DFT results

| compound | symmetry | system | functional | Eg (DMFT, paramagnetic) [eV] | largest persistent on-site moment along one axis in the paramagnetic DMFT solution [μB] | largest equal-time local moment ⟨m_z²⟩^(1/2) from dynamical mean-field theory (DMFT) [μB] |
|---|---|---|---|---|---|---|
| Li2CoSiO4 | I-4 | double counting: following, kelvin: 1200 | PBEsol+DMFT at 1200 K, paramagnetic | 5.0 | 2.9 | 2.90 |
| Fe7P | Im-3m, #229 | double counting: fixed, kelvin: 1200 | PBEsol+DMFT at 1200 K with a fixed double counting, paramagnetic | 0.0 | 2.2 | 2.55 |
| Na3NiSbO5 | C2/m | double counting: following, kelvin: 600 | PBEsol+DMFT at 600 K, paramagnetic | 3.3 | 1.9 | 1.92 |
| Li2CoO3 | C2/m, #12 | j: 0.3, double counting: following, kelvin: 600 | PBEsol+DMFT at 600 K with J = 0.3 eV, paramagnetic | 0.0 | 0.9 | 1.43 |